formula  symmetry  case  functional  remark  result  experiment
Ca6SnO8  Fm-3m  Mo on Sn's site  the study of a defect in HSE06 (with r2SCAN's lattice and size correction)  -  donor level below the CBM (HSE06) 1.64 eV; HSE06 acceptor ionisation energy of the defect, measured from the top of the valence band 4.10 eV; depth of the deepest CTL from the closest band edge (HSE06 hybrid functional) 2.37 eV  -
BaLuCuSe₃  Cmcm  -  r2SCAN+rVV10  -  average Bader volume per Ba atom 26.2 Å^3; average Bader volume per Lu atom 14.2 Å^3; average Bader volume per Cu atom 14.2 Å^3; average Bader volume per Se atom 31.2 Å^3  -
zinc hexafluorostannate (ZnSnF₆)  R-3  -  r2SCAN  -  constant-volume specific heat (Cv, 298 K) 0.560 J g⁻¹ K⁻¹  -
SnWS₂Se₂  P-6m2  -  RPA@r2SCAN  -  ΔEf -0.43 eV per atom  -
Lu2Ti2O7  C2/m  -  HSE06+BSE  doubtful  ground-state direct-exciton binding energy 1.094 eV; E_opt (first bright exciton) 4.562 eV; RI at 589 nm (incl. excitons) 2.084  -
Hf15MoC16  R-3m  -  r2SCAN  -  ρ 12.48 g/cm³; energy relative to competing phases 18 meV atom⁻¹; cohesive energy per atom 7.98 eV per atom; density of states at the Fermi level 0.13 per eV per atom  -
Hf₂TaFe  P4/mmm  -  r2SCAN  -  avg. Bader charge (Hf) 1.05 e; avg. Bader charge (Ta) -0.78 e; avg. Bader charge (Fe) -1.33 e  -
ThO2  Fm-3m  (110) surface, ending in half a plane of ThO2 over ThO2, from the bulk band edges  HSE06  -  surface EA 0.04 eV  -
film of tetragonal TaAs (001) on orthorhombic PdS₂ (001)  -  -  r2SCAN+rVV10  this method failed a lab check: work of separation  work of separation 0.768 J/m^2  -
Ta4WMo3  Pmmm  -  r2SCAN  -  elastic shear modulus 77.7 GPa; elastic modulus 211 GPa; Poisson ratio 0.36; ρ 14.9 g/cm³; B 244 GPa; universal anisotropy factor AU 0.36  -
Ni₇PtSi₈ (001) surface  P-1  Ni₃PtSi₄ termination above Ni₄Si₄  r2SCAN  -  change in distance of the outermost Ni atoms from the slab midplane on relaxation -0.25 Å; change in distance of the outermost Pt atoms from the slab midplane on relaxation -0.04 Å  -
LiEu₂Ge₃  Pnnm  -  r2SCAN  -  largest sphere-integrated spin magnetisation 6.83 Bohr magnetons; stabilization energy of the best altermagnetic state over the best competing magnetic state -7.5 meV per magnetic atom  -
SrSnV2O8  C2/c  interstitial H  HSE06  -  donor level (+/0) above Ev 3.21 eV; donor level (+/0) below Ec 1.65 eV  -
YNi2Si2  P4/nmm  -  r2SCAN  -  spectral width of the hyperbolic regime 0.00 eV; average interband contribution to Im(ε) in the 800–2500 nm range 26  -
HfNb₂Ge₂  P4/mbm  -  r2SCAN  -  bare Drude plasma energy 2.61 eV; unscreened plasma energy (minimum over polarisation directions) 2.40 eV; energy of the lowest-lying plasmon 19.41 eV; solar absorptance αs (opaque) 44 %; VLT (10 nm film) 22 %; spectral width of the hyperbolic regime 0.00 eV  -
Li₅FeSi₂O₈  C2  -  r2SCAN+U  -  ΔEf -2.57 eV per atom  -
Li₂CdSb  Fm-3m  -  r2SCAN  -  4d-projected electron count per Cd site in the occupied bands 10; band center ε_4d − EF of occupied Cd states -9.57 eV; 5s-projected electron count per Sb site in the occupied bands 1.7; band center ε_5s − EF of occupied Sb states -9.74 eV; 5p-projected electron count per Sb site in the occupied bands 4.5; band center ε_5p − EF of occupied Sb states -2.98 eV  -
Pd2Au8Zn  C2/m  -  r2SCAN  -  ΔEf -0.11 eV per atom  -
V₅O₆(BO₃)  Cmc2₁  -  HSE06  -  calculated minimum direct energy gap 2.65 eV  -
BaFeF₅ (001) surface  P2₁2₁2₁  -  HSE06, as a correction to r2SCAN+rVV10  about 1.3 eV more on a face of like energy  surface ionization energy I from DFT-HSE06 8.03 eV; EA (HSE06, most stable surface) 2.95 eV  -
titanite-type CaAlSiO₄F  -  -  r2SCAN  -  ρ 3.44 g/cm³; energy relative to competing phases -1 meV atom⁻¹; cohesive energy per atom 6.26 eV per atom  -
PtCu₄Zn₄  I4/mmm  -  r2SCAN  -  CIELAB lightness 84; a* value 7; yellowness (b*) 11; colour coordinate C* (CIELAB) 13  -
Al2S3  R-3c  -  r2SCAN+rVV10  -  ρ 2.92 g/cm³; energy relative to competing phases 27 meV atom⁻¹; cohesive energy per atom 4.57 eV per atom  density 2.36 g/cm³ (γ); Al2S3 (P61): cohesive energy 4.59 eV per atom (heats of formation)
InMo2O4  P-1  -  r2SCAN  -  ρ 5.93 g/cm³; energy relative to competing phases 74 meV atom⁻¹; cohesive energy per atom 5.31 eV per atom  -